[DFT-HSE06] RbNaPtF6 [P312, no. 149]: unit cell volume = 169.7 Å³, number of formula units Z = 1
[DFT-r2SCAN] YOs2 [Fd-3m]: unit cell volume = 429.6 Å³, number of atoms in the cell = 24
[DFT-r2SCAN] TaRh6Al5 [Cmmm, no. 65]: unit-cell volume = 331.9 Å³, number of atoms in the cell = 24
[DFT-r2SCAN] Li4TiGeO6 [Cm]: unit-cell volume (Z = 2) = 259.2 Å³
[DFT-r2SCAN] Nb3Ag [Pm-3n]: cell volume (Z = 2) = 142.7 Å³, volume per atom = 17.84 Å³
[DFT-r2SCAN] Ti4Te5S [C2/m]: cell volume (20 atoms) = 471.0 Å³
[DFT-PBEsol] NbBSi2 [R3m, no. 160]: cell volume V (hexagonal axes, 12 atoms) = 163.5 Å³
[r²SCAN+rVV10] Mg3SnBr8 [R-3m, no. 166]: unit cell volume (hexagonal axes, Z = 3) = 1032 Å³
[MS-PBEl] V3Ir5 [Amm2, no. 38]: unit-cell volume (Z = 2) = 217.0 Å³
[PET-OMAD-S (machine-learned potential)] BaPt3Ga4 [P4/mmm, no. 123]: conventional cell volume (Z = 1) = 155.7 Å³
[DFT-r2SCAN] Sr2SiSe3S [P2_1, no. 4]: volume of the unit cell (Z = 2) = 380.1 Å³, volume per atom = 27.15 Å³
[DFT-PBEsol] Ca2AlBiO6 [I4/m, no. 87]: unit cell volume = 235.9 Å³, number of formula units Z = 2, volume per atom = 11.79 Å³
[DFT-PBEsol] MgAl2TiO6 [P-3m1, no. 164]: cell volume = 109.9 Å³, number of atoms in the cell = 10
[DFT (LDA)] Cd4S3Se [P3m1, no. 156]: conventional cell volume = 402.7 Å³, number of formula units Z = 2
[DFT-r2SCAN] Ba3Pd2 [P6_3/mmc, no. 194]: volume of the unit cell (Z = 2) = 409.6 Å³, volume per atom = 40.96 Å³
[DFT-r2SCAN] LiIn [Pm-3m, no. 221]: unit cell volume (Z = 1) = 38.30 Å³, volume per atom = 19.15 Å³
[DFT-r2SCAN] K3SnF7 [Cm, no. 8]: unit cell volume (22 atoms) = 374.4 Å³, volume per atom = 17.02 Å³
[MACE-MPA-0 (machine-learned potential)] LaAl2C [P6_222, no. 180]: unit cell volume = 206.9 Å³, number of formula units Z = 3
[DFT-PBEsol] In3GaAl2Sb6 [Cm, no. 8]: volume of the conventional unit cell = 762.7 Å³, number of atoms in the cell = 24
[MACE-MPA-0 (machine-learned potential)] ilmenite-type NiTiO3: cell volume V (hexagonal axes) = 313.3 Å³, number of atoms in the cell = 30
[PET-MAD-S 1.6 (machine-learned potential)] SnPbSi3CGe4 [Cm, no. 8]: conventional cell volume (20 atoms) = 431.7 Å³
[DFT-r2SCAN] ordered AgGaS1.5Te0.25Se0.25 [P1, no. 1]: unit cell volume = 366.1 Å³, number of atoms in the cell = 16, volume per atom = 22.88 Å³
[DFT-PBE] Na2LiInP2 [P-4m2, no. 115]: unit-cell volume = 125.8 Å³, number of atoms in the cell = 6, volume per atom = 20.96 Å³
[DFT-r2SCAN] BaPd2Si2 [Cmcm, no. 63]: cell volume V (Z = 4) = 451.8 Å³